Calculations on tetragonal La2HgO2Cl4 in No. 115 with DFT (r2SCAN) yield a calculated lowest direct bandgap of 2.05 eV. Calculations on cubic ordered Mg0.75Zn0.25O in No. 221 (-3% biaxial strain in the (001) plane, other dimensions held) with DFT (r2SCAN) yield an electron effective mass m* of 0.32 m_e. Calculations on orthorhombic barium cadmium tin arsenide BaCdSnAs2 in No. 36 with r2SCAN+rVV10 yield a frequency of the softest optical mode at the Brillouin-zone center of 29 cm-1 and a highest Γ-point phonon frequency including LO–TO splitting of 203 cm-1. Calculations on a 2D sheet of trigonal HfSSe in No. 156 (1 layer) with PET-OMAD-S+D3(BJ) (machine-learned potential) yield a cleavage energy of 0.67 J/m^2. With DFT (r2SCAN), we obtain for tetragonal lithium gold sulfide LiAuS2 in No. 131 a high-frequency dielectric constant ε∞ of 7.72. With hybrid DFT (HSE06), we obtain for trigonal lead lutetium silver fluoride PbLuAgF6 in No. 149 a calculated lowest direct bandgap of 5.32 eV, a density of 6.17 g/cm³ and an E_hull (compound itself excluded from the hull) of 43 meV per atom. Calculations on hexagonal diamond Si (at 4 GPa) with HSE06@PBE yield a calculated Eg^dir of 1.817 eV. Experiment gives Si (diamond, Fd-3m) at ambient pressure a smallest direct gap of 3.3 eV (300 K). With r2SCAN, of the electrons alone, at long wavelengths, we obtain for PbBr2Cl2 in C2/m a birefringence Δn of 0.569 and a RI of 2.131.